DFT results

crystal & space group & theory & volume of the unit cell [Å³] & number of formula units Z \\
\hline
K2Ga2As3 & P21/c & DFT-PBEsol & 1438 & 8 \\